Task: estimate the DFT-r2SCAN result for the potassium thallium plutonium oxide K2TlPu3O12 (R-3m).
Answer: unit cell volume (hexagonal axes) 936.4 Å³ and number of formula units Z 3

Q: What does PET-OMAD-S (machine-learned potential) give for the Ta-Co compound TaCo3 (R-3m)?
A: The unit cell volume (hexagonal axes, Z = 9) is 414.9 Å³.

Task: estimate the DFT-PBEsol result for AuO2SeTl5 (P4/mmm).
Answer: unit cell volume 249.0 Å³ and number of formula units Z 1

Task: estimate the r2SCAN+rVV10 result for F4O2ScTa (Amm2).
Answer: unit cell volume (16 atoms) 248.6 Å³ and volume per atom 15.54 Å³

Task: estimate the DFT-HSE06 result for Ga7P5Sb2 (R3m).
Answer: unit cell volume (hexagonal axes) 952.4 Å³ and number of formula units Z 3

Q: What does DFT-r2SCAN give for the holmium tungsten oxide Ho6WO12 (R-3)?
A: The unit cell volume (hexagonal axes) is 753.5 Å³, the number of formula units Z is 3 and the volume per atom is 13.22 Å³.

Q: What does PET-MAD-S 1.6 (machine-learned potential) give for Ge2Si3Sn (P3m1)?
A: The unit cell volume (6 atoms) is 139.2 Å³.

Task: estimate the DFT-PBE result for the vanadium nitride VN (P6_3/mmc).
Answer: unit cell volume 34.82 Å³, number of atoms in the cell 4 and volume per atom 8.706 Å³